Computed values

DFT-HSE06 predicts that CaTiSn(PO4)3 (space group R3c) has a maximum absolute site-projected moment within Ti spheres of 0.71 Bohr magnetons.